Calculated properties

r2SCAN+rVV10 gives Bi2 Ni2 S5 (C2/m, No. 12) a cell volume (Z = 4) of 717.5 Å³.
DFT-r2SCAN gives As2 Cu1 Pt1 Sr2 (P-6m2, No. 187) a cell volume of 138.6 Å³ and a number of formula units Z of 1.
PET-OMAD-S (machine-learned potential) predicts that Hg2SnSiAs4 (Fmm2) has a cell volume (32 atoms) of 831.5 Å³.
r2SCAN+rVV10 predicts that VHf2SeS5 (Cm) has a cell volume (Z = 2) of 386.5 Å³ and a volume per atom of 21.47 Å³.
vdW-DF3-opt1 gives Ag1 Bi1 F6 Hg1 (P3, No. 143) a cell volume (Z = 1) of 121.7 Å³ and a volume per atom of 13.52 Å³.
DFT-r2SCAN predicts that La6 Lu1 O2 Sc1 (Fm-3m, No. 225) has a cell volume (Z = 4) of 1090 Å³.
GFN1-xTB (tight binding) predicts that C3 N2 Ti6 (C2/m, No. 12) has a cell volume of 228.7 Å³ and a number of atoms in the cell of 22.
Stillinger-Weber (force field) predicts that Cd1 S6 Zn5 (R3m, No. 160) has a cell volume (hexagonal axes, 36 atoms) of 740.4 Å³ and a volume per atom of 20.57 Å³.